Within rigid-ion Morse (force field), SrCaO2 (Pnma, #62) is found to have a cell volume of 254.8 Å³, a number of formula units Z of 4 and a volume per atom of 15.93 Å³.
ZrMo2N4 (Pbcn) was studied in r²SCAN, where its cell volume (28 atoms) equals 316.4 Å³.
rock-salt SnSe (Fm-3m) was studied in GGA-PBEsol, where its conventional cell volume (8 atoms) equals 210.2 Å³ and its volume per atom equals 26.27 Å³.
mercury telluride (HgTe) (P3221, #154) was studied in SevenNet-0 (machine-learned potential), where its unit cell volume equals 198.9 Å³, its number of formula units Z equals 3 and its volume per atom equals 33.16 Å³.
Within GGA-PBEsol, Ga3Al5P7As (R3m) is found to have a cell volume (hexagonal axes) of 990.5 Å³, a number of atoms in the cell of 48 and a volume per atom of 20.63 Å³.
Pt15TcS16 (I-4) was studied in r²SCAN, where its unit cell volume equals 1110 Å³ and its number of atoms in the cell equals 64.
Ni2GaAl (Fm-3m, #225) was studied in PET-OMat-S (machine-learned potential), where its unit cell volume equals 194.3 Å³, its number of formula units Z equals 4 and its volume per atom equals 12.14 Å³.
Within r²SCAN, Ta3Ga2C2 (R-3m, #166) is found to have a unit cell volume (hexagonal axes) of 293.4 Å³ and a number of atoms in the cell of 21.
AgGaSeTe (Cc, #9) was studied in optB88-vdW, where its unit cell volume (16 atoms) equals 453.4 Å³.
Sr2Ca2Sb2S (I4/mmm, #139) was studied in rSCAN, where its unit cell volume (Z = 2) equals 463.4 Å³.
Within PET-OMat-S (machine-learned potential), SrLaCoH6 (F-43m, #216) is found to have a cell volume (Z = 4) of 397.9 Å³ and a volume per atom of 11.05 Å³.
Within r²SCAN, ZnAl8 (I4/mmm) is found to have a unit cell volume (Z = 2) of 283.0 Å³.
Ti2ZrMoS8 (C2/m, #12) was studied in GGA-PBEsol, where its conventional cell volume (24 atoms) equals 454.5 Å³.
Within r²SCAN, YSc5N6 (C2/m, #12) is found to have a cell volume (Z = 2) of 286.6 Å³.
Within SevenNet-l3i5 (machine-learned potential), TiCo5Al4 (P4/mmm) is found to have a conventional cell volume of 119.4 Å³ and a number of atoms in the cell of 10.
LaFe5Sn (P63/mmc, #194) was studied in GGA-PBE, where its cell volume equals 445.5 Å³ and its number of formula units Z equals 4.